DFT results

1. orthorhombic Sb2Se3 (Pnma): rev-vdW-DF2 volume of the unit cell (20 atoms) 552.0 Å³, volume per atom 27.60 Å³
2. Ta3BiS6 (P6_322, No. 182): r²SCAN cell volume V 416.0 Å³, number of formula units Z 2, volume per atom 20.80 Å³
3. YSb2 (P4/nmm, No. 129): GGA-PBEsol cell volume (Z = 2) 160.0 Å³, volume per atom 26.67 Å³
4. FeCo3Ni4 (P4/mmm): r²SCAN unit cell volume 86.00 Å³, number of formula units Z 1
5. CoTaZrSi2 (F222, No. 22): MACE-MPA-0 (machine-learned potential) unit cell volume (20 atoms) 316.1 Å³
6. AlAgCrWVTa (P4/nmm, No. 129): r²SCAN cell volume (Z = 2) 184.6 Å³, volume per atom 15.38 Å³
7. InPt7Ge2 (I4/mmm, No. 139): r²SCAN cell volume 327.8 Å³, number of atoms in the cell 20
8. VCuF8 (P2_12_12, No. 18): r²SCAN+U conventional cell volume (20 atoms) 233.0 Å³
9. In2CoSn (P63/mmc): GGA-PBEsol volume of the conventional unit cell (8 atoms) 159.3 Å³
10. In2ZnS2TeSe (P1, No. 1): MACE-MPA-0 (machine-learned potential) unit cell volume 200.3 Å³, number of formula units Z 1
11. Ag5In3O4 (C2/m, No. 12): LDA conventional cell volume 429.0 Å³, number of formula units Z 2, volume per atom 17.88 Å³
12. Mg4N2S (Pnma): r²SCAN+rVV10 unit cell volume 362.9 Å³, number of formula units Z 4
13. HfSiO (P4/nmm, No. 129): PBE+D3(BJ) cell volume (6 atoms) 76.64 Å³
14. Sn8S3Se3Te2 (Pm, No. 6): rev-vdW-DF2 volume of the conventional unit cell 446.3 Å³, number of formula units Z 1
15. Bi2Ga4SeS (I-4m2, No. 119): HSE unit cell volume 366.8 Å³, number of formula units Z 2, volume per atom 22.92 Å³
16. ZnCu3Ca3 (C2/m, No. 12): r²SCAN volume of the unit cell (Z = 4) 612.4 Å³
17. ZrSiC2 (Cm, No. 8): SevenNet-0 (machine-learned potential) unit-cell volume (24 atoms) 319.0 Å³
18. TaZrS4 (Cm, No. 8): r²SCAN+D3(BJ) cell volume (Z = 2) 250.4 Å³
19. Ru3Nb3Sb2As (P3m1, No. 156): r²SCAN volume of the conventional unit cell 169.4 Å³, number of atoms in the cell 9
20. LiSrSF (P4/nmm, No. 129): BEEF-vdW unit cell volume (Z = 2) 145.2 Å³, volume per atom 18.15 Å³
21. Tl3Y5 (P6_3/mcm, No. 193): r²SCAN unit-cell volume 468.8 Å³, number of formula units Z 2
22. ScIn3O6 (R3): PET-OMat-S (machine-learned potential) cell volume V (hexagonal axes) 388.6 Å³, number of formula units Z 3
23. TiW2Ta (C2/m, No. 12): EAM (force field) unit-cell volume (8 atoms) 133.8 Å³
24. LuSbN2F2 (P-4m2, No. 115): PBE+rVV10L unit cell volume 76.35 Å³, number of atoms in the cell 6
25. Sn3PbTe3Se (Amm2, No. 38): GGA-PBEsol unit cell volume 486.9 Å³, number of formula units Z 2
26. MoYB4 (Pbam, No. 55): r²SCAN+rVV10 cell volume V (24 atoms) 253.0 Å³
27. MgSiO3 (magnesium metasilicate) (Cm, No. 8): r²SCAN volume of the conventional unit cell 202.8 Å³, number of formula units Z 4
28. KAuS2O8 (C2/c, No. 15): r²SCAN+rVV10 cell volume 643.7 Å³, number of atoms in the cell 48
29. Sn3GeSe4 (Pm-3m): LDA volume of the unit cell (8 atoms) 195.6 Å³, volume per atom 24.45 Å³
30. KAsP2O7 (C2, No. 5): r²SCAN volume of the conventional unit cell (22 atoms) 321.0 Å³, volume per atom 14.59 Å³
31. Sn2Cu3Ni3 (Pmm2, No. 25): PET-OMat-S (machine-learned potential) unit-cell volume 108.6 Å³, number of atoms in the cell 8
32. IrMgGe (P4/nmm, No. 129): r²SCAN cell volume V 103.3 Å³, number of formula units Z 2